Task: estimate the DFT (r2SCAN) result for Ni3Ga in I4/mmm, No. 139.
Answer: unit cell volume 88.51 Å³ and number of formula units Z 2